Computed values

| formula | space group | theory | remark | result | experimental value |
|---|---|---|---|---|---|
| SnAl$_5$Sr$_4$Ba | P$\bar{6}$m2, No. 187 | DFT (r2SCAN) | - | barium 5p occupation number per atom 6.0; E$_F$-referenced center of mass of the occupied Ba 5p partial DOS -13.53 eV; aluminum 3p occupation number per atom 2.6; E$_F$-referenced center of mass of the occupied Al 3p partial DOS -2.25 eV; tin 5s occupation number per atom 1.7; E$_F$-referenced center of mass of the occupied Sn 5s partial DOS -6.46 eV | - |
| bct protactinium metal | - | DFT (r2SCAN) | metallic, and in good metals electrons carry most of the heat | ratio of bulk to shear moduli (K/G) 2.15; v$_l$ 3.22 km/s; shear wave velocity 1.72 km/s; average speed of sound 1.93 km/s; Θ$_D$ 197 K; amorphous limit of the lattice thermal conductivity 0.44 W/mK | Debye temperature = 185 K (calorimetric, limit T to 0 K) |
| Al$_2$IrRhMn$_2$Ti$_2$ | P$\bar{4}$m2, No. 115 | DFT (r2SCAN) | - | electronic DOS at the Fermi energy 0.26 per eV per atom | - |
| Be$_4$MgTe$_5$ | P2$_1$, No. 4 | HSEsol | - | atomic volume 23.8 Å3/atom | - |
| α-scandium oxide hydroxide | Pnma, No. 62 | r2SCAN shifted to the HSE06 gap | - | refractive index n along [100] at λ = 589 nm 1.84; b-axis refractive index at 589 nm 1.89; c-axis refractive index at 589 nm 1.86 | - |
| FeGa$_2$P$_3$O$_{12}$ | C2, No. 5 | r2SCAN+U | - | nearest-neighbour P–O distance 1.53 Å; nearest-neighbour Ga–O distance 1.82 Å; nearest-neighbour Fe–O distance 1.86 Å | - |
| monoclinic NbTe2 | C2/m | r2SCAN+rVV10 | - | DOS(E$_F$) (with SOC) 0.36 per eV per atom | - |
| amorphous Si53Al47 oxynitride with 25% N | - | r2SCAN+rVV10 | a learned potential made the glass; this method failed its lab check; its conductivities tend to be low | Allen–Feldman κ at 100 K 0.483 W/mK; Allen–Feldman κ at 150 K 0.739 W/mK; Allen–Feldman κ at 200 K 0.930 W/mK; Allen–Feldman κ at 250 K 1.07 W/mK; Allen–Feldman κ at 400 K 1.31 W/mK; Allen–Feldman κ at 500 K 1.40 W/mK | - |